{"formula": "cubic ZnS", "case": "+3% shear strain between [110] and [001]", "xc": "DFT (r2SCAN)", "total energy per atom referenced to zero strain [meV atom⁻¹]": 2.705, "shearing stress (τ) [GPa]": 1.519}
{"formula": "PbTi3O7", "sg": "P21/m", "case": "-3% uniaxial strain along [010]", "xc": "PET-OMat-S (machine-learned potential)", "total energy per atom referenced to zero strain [meV atom⁻¹]": 7.147, "uniaxial stress (tension positive) [GPa]": -5.895}
{"formula": "scandium sulfide Sc2S3", "sg": "Fddd, orthorhombic", "case": "+1.6% uniaxial strain along [001]", "xc": "SevenNet-l3i5 (machine-learned potential)", "total energy per atom referenced to zero strain [meV atom⁻¹]": 1.585, "uniaxial stress (tension positive) [GPa]": 1.470}
{"formula": "B4P3N", "sg": "Imm2, orthorhombic", "case": "+1% biaxial strain in the (010) plane", "xc": "DFT (LDA)", "total energy per atom referenced to zero strain [meV atom⁻¹]": 5.122, "⟨σ∥⟩ (tension positive) [GPa]": 5.889}
{"formula": "intermetallic Mo2Ru3Ni", "sg": "P3m1, trigonal", "case": "+1.5% shear strain between [11-20] and [1-100]", "xc": "PET-OMat-S (machine-learned potential)", "total energy per atom referenced to zero strain [meV atom⁻¹]": 0.768, "shearing stress (τ) [GPa]": 1.188}
{"formula": "TiSiO4", "sg": "F-43m", "case": "+1.5% biaxial strain in the (001) plane", "xc": "rigid-ion Morse (force field)", "total energy per atom referenced to zero strain [meV atom⁻¹]": 2.435, "⟨σ∥⟩ (tension positive) [GPa]": 1.297}
{"formula": "RbKAlF5", "sg": "Pmmm", "case": "+1.5% shear strain between [010] and [100]", "xc": "DFT (PBEsol)", "total energy per atom referenced to zero strain [meV atom⁻¹]": 0.132, "shearing stress (τ) [GPa]": 0.165}
{"formula": "lanthanum cobalt hydride LaCoH6", "sg": "R-3m, rhombohedral", "case": "-1.5% biaxial strain in the (0001) plane, other dimensions held", "xc": "DFT (r2SCAN)", "total energy per atom referenced to zero strain [meV atom⁻¹]": 2.479, "⟨σ∥⟩ (tension positive) [GPa]": -3.244}